Computed values

Calculations on NaFeAs2O6 (R3, no. 146) with r2SCAN (remark: not the ground state) yield an average electron effective mass of 1.37 m_0.

With r2SCAN+rVV10 with HSE06 band edges, we obtain for cubic PbTiO3 (100) on cubic GeTe (100) a valence band offset E_v(PbTiO3) − E_v(GeTe) of -2.07 eV and a conduction band offset E_c(PbTiO3) − E_c(GeTe) of 0.36 eV.

With r2SCAN, we obtain for La3Co2Sn3 (C2/m) an average spin moment m_s per Co site including the moments it induces of 0.37 μB.

Calculations on the 119Sn Mössbauer resonance in intermetallic Sr2NiPt4Sn3 (P-4m2, no. 115) with r2SCAN yield a mean IS (vs. CaSnO3 or SnO2) of 1.66 mm/s.